Calculated properties

- monoclinic BaLa3LuSi3O13 (P21): r²SCAN volume of the unit cell 583.0 Å³, number of atoms in the cell 42